1. RuIn3(100)/K2PtS2(001) interface: r²SCAN+rVV10 work of separation 0.64 J/m², shortest distance across 2.74 Å, interface dipole 3.23 eV
2. Co4MnTi5 (P4/mmm): r²SCAN permittivity at 633 nm (ε1) 14, permittivity at 633 nm (ε2) 24
3. BaMo2P4O14 (C2/c), at 600 K: r²SCAN+U cubic forces at classical thermal displacements percent of harmonic 18, four phonon percent of heat carrying phonons scattering 22, tunnelling percent of conductivity 56
4. ZnRh4Sc5 (P4/mmm): r²SCAN permittivity at 633 nm (ε1) -5.6, permittivity at 633 nm (ε2) 11
5. BiIn5 (R32): r²SCAN resistivity times mean free path along worst axis 14.8 ×10⁻¹⁶ Ω m²
6. PbVO2 (R-3m), +2% uniaxial strain along [11-20]: SevenNet-l3i5 (machine-learned potential) energy relative to the unstrained cell 0.648 meV/atom, uniaxial stress, positive in tension 1.026 GPa
7. C6H6NO6P (P21): r²SCAN+rVV10 field gradient Vzz (P) 2.66 ×10²¹ V/m², field gradient's asymmetry (P) 0.51, field gradient Vzz (N) -2.45 ×10²¹ V/m², field gradient's asymmetry (N) 0.09, quadrupole coupling size (N) 1.21 MHz, highest NQR line (N) 0.937 MHz
8. RhZr (Pnma): r²SCAN plasma frequency 3.09 eV, rms Fermi velocity 4.13 ×10⁵ m/s, resistivity times mean free path 22.6 ×10⁻¹⁶ Ω m², lowest plasma frequency 2.80 eV, highest plasma frequency 3.26 eV, resistivity times mean free path along best axis 20.5 ×10⁻¹⁶ Ω m²
9. Mo2WAl (P4/mmm): PBEsol volume 15.3 Å³/atom
10. La2Li2Se3 (R-3m): r²SCAN+rVV10 net magnetic moment 0.00 μB/atom
11. SnAlAg6 (P4/mmm): r²SCAN states at the Fermi level per eV per atom of its element (Ag 4d) 0.051, states at the Fermi level per eV per atom of its element (Al 3p) 0.49, states at the Fermi level per eV per atom of its element (Sn 5s) 0.075, states at the Fermi level per eV per atom of its element (Sn 5p) 0.64
12. Sr2BaSb2 (P-3m1): PBEsol (remark: doubtful: two programs disagree under PBEsol) volume 40.5 Å³/atom
13. MgPd9Al2 (P4/mmm): r²SCAN unscreened plasma energy of free electrons 4.98 eV, least unscreened plasma energy over polarisations 4.74 eV, plasmonic quality −ε1/ε2 at 633 nm 0.14, sunlight absorbed by an opaque piece 35 %, daylight through a 10 nm film 18 %, width of hyperbolic range 0.00 eV
14. NiCu (Pmma): r²SCAN net magnetic moment 0.00 μB/atom
15. Sc3RhGa3Ge2 (P-62m): r²SCAN formation energy -0.85 eV/atom
16. SnCa2K3Cl9 (P-3m1): r²SCAN+rVV10 energy above hull 92 meV/atom, cohesive energy 3.72 eV/atom, density 2.24 g/cm³, formation energy with spin-orbit coupling -2.218 eV/atom
17. TlBiSnS3 (P21/m): r²SCAN+rVV10 shifted to the HSE06 gap refractive index at 589 nm (at 23° from c) 4.35, refractive index at 589 nm (at 19° from a) 4.65, refractive index at 589 nm (along b) 4.89
18. SnBe2GeP4 (I-4), (110)-oriented surface, P-terminated, with BeGe beneath, from the bulk band edges: r²SCAN surface ionization energy 5.57 eV
19. GaZnRhIr (F-43m): PBEsol lowest optical phonon at the zone centre (negative if imaginary) 161.9 cm⁻¹, electron-phonon coupling constant λ 0.107, electrons' mean free path at 300 K 37.54 nm
20. ScY4Se4 (I4/m): r²SCAN volume 24.8 Å³/atom
21. GaFeF6 (R-3): r²SCAN+U shifted to the HSE06 gap refractive index at long wavelengths 1.52, electronic permittivity 2.31, refractive index at 589 nm 1.53, birefringence at long wavelengths 0.005, birefringence at 589 nm 0.006, Abbe number 47
22. Ta2Mo9 (P-1), Hf substituting for Ta, 1 in 6: BEEF-vdW (remark: doubtful: it includes the strain energy of another functional's geometry) substitution energy 0.13 eV
23. Nb2Ca4O9 (P-3c1): HSE06 calculated band gap 5.58 eV
24. Pt2W (Immm): r²SCAN superconducting temperature at other mu star (0.10) 2.2 K, superconducting temperature at other mu star (0.16) 0.71 K
25. Sn2Ba6Ge (P-62m): r²SCAN states at the Fermi level 0.023 per eV per atom
26. Rh5Ta3 (Cmmm): LAK (remark: doubtful: it includes the strain energy of another functional's geometry) formation energy -0.51 eV/atom
27. Ge3S2Se (Cmcm): r²SCAN+rVV10 formation energy -0.21 eV/atom
28. C22H10F6 (P21/c): r²SCAN+rVV10 nearest neighbours (C–H) 1.08 Å, nearest neighbours (C–F) 1.33 Å, nearest neighbours (C–C) 1.36 Å
29. diamond cubic Si (Fd-3m), Cu on Si's site: r²SCAN with HSE06 band edges transition level above valence band (-1/-2) 1.12 eV, transition level below conduction band (-1/-2) 0.03 eV; vs observed: Si (Fd-3m): defect level below the conduction band 0.16 eV (for Cu, double acceptor, substitutional)
30. AgBi2Cl8 (P-1): HSE06 sizes of the largest moments within atomic spheres (Ag) 0.40 μB, sizes of the largest moments within atomic spheres (Cl) 0.13 μB
31. CuPdY (Cmcm): r²SCAN net magnetic moment 0.00 μB/atom
32. Sn2CaSrBr8 (P2/m): r²SCAN+rVV10 electron density of states mass 1.6 m_e, effective density of conduction states at 300 K 5.1e+19 per cm³, distance to the next conduction band 0.44 eV, hole mass 1.4 m_e, hole density of states mass 2.4 m_e, effective density of valence states at 300 K 9.4e+19 per cm³